Crystal	Space group	Functional	Remark	Calculated electronic band gap [eV]	measured
AlNb<sub>6</sub>Ti<sub>8</sub>	R-3, no. 148	r2SCAN meta-GGA	-	0.0	-
bixbyite O<sub>3</sub>Tm<sub>2</sub>	-	r2SCAN meta-GGA	4f levels left out	4.6	band gap 5.4 eV